Simulation summary

r2SCAN+rVV10 gives Ba2TaN3 [C2/c] a K_0 of 70 GPa.